Calculated properties

Calculations on P-3m1 MgCl2(0001) on Cmcm DyCl3(001), fit 2 with r²SCAN+rVV10 yield an interfacial work of separation of 0.130 J m⁻², a minimum distance across the interface d$_{min}$ of 3.32 angstrom and an interface dipole of 0.0625 eV.